DFT results

Crystal, Symmetry, Functional, Unit cell volume (Z = 4) [Å³], Volume per atom [Å³]
rock-salt potassium chloride, Fm-3m, PBEsol+SOC, 244.0, 30.50